{"formula": "RuPuB2", "sg": "Pnma", "case": "99Ru Mössbauer parameters", "xc": "r²SCAN", "Ru isomer shift relative to Ru metal [mm/s]": -0.18, "eQV_zz(Ru) [mm/s]": 0.85, "electric field gradient Vzz at Ru [×10²¹ V/m²]": 10.9, "ηQ(Ru)": 0.39}
{"formula": "NbNi7", "sg": "P-6m2", "xc": "GGA-PBEsol", "mass density [g/cm³]": 9.382, "mean nearest-neighbour distance [Å]": 2.469, "cell length a [Å]": 5.032, "lattice parameter c [Å]": 4.066, "average distance from the Nb site to its 12 nearest neighbors [Å]": 2.522}
{"formula": "zinc molybdate", "sg": "P-1", "case": "for T = 300 K", "xc": "r²SCAN", "κL ∥ b (within one 100 nm grain) [W/(m·K)]": 1.1}
{"formula": "ordered Sc4CTe0.5Se0.5S", "sg": "C2/m", "xc": "r²SCAN", "mass density [g/cm³]": 3.716, "mean nearest-neighbour distance [Å]": 2.403, "cell length a [Å]": 12.79, "b [Å]": 7.267, "lattice parameter c [Å]": 7.639, "interaxial angle β in the conventional cell [deg]": 124.5}
{"formula": "BiInTe2", "sg": "R3m", "xc": "HSE06+SOC", "a-axis electrical conductivity per relaxation time σ/τ of the undoped material at 600 K [×10¹⁸ per Ω m s]": 9.4, "a-axis electrical conductivity per relaxation time σ/τ of the undoped material at 900 K [×10¹⁸ per Ω m s]": 16, "undoped electrical conductivity over relaxation time along the c axis at 300 K [×10¹⁸ per Ω m s]": 9.2, "undoped electrical conductivity over relaxation time along the c axis at 600 K [×10¹⁸ per Ω m s]": 15, "undoped electrical conductivity over relaxation time along the c axis at 900 K [×10¹⁸ per Ω m s]": 26}
{"formula": "Sr4Ba2Sb3F2", "sg": "I4/mmm", "xc": "r2SCAN+rVV10", "ΔEf [eV atom⁻¹]": -2.0}
{"formula": "CrAl2F9", "sg": "P-3m1", "xc": "r2SCAN+U", "me* (DOS) [mₑ]": 5.9, "effective density of states in the conduction band at 300 K [per cm³]": 3.6e+20, "separation between the lowest conduction band and the next one of the same spin [eV]": 0.07, "hole effective mass mh* [mₑ]": 10, "effective hole mass for density of states calculations [mₑ]": 15, "effective DOS Nv (T = 300 K) [per cm³]": 1.5e+21}
{"formula": "C10H8CdN6S2", "sg": "Cmce", "xc": "HSE", "calculated smallest direct gap [eV]": 3.21, "calculated band gap with SOC [eV]": 3.15}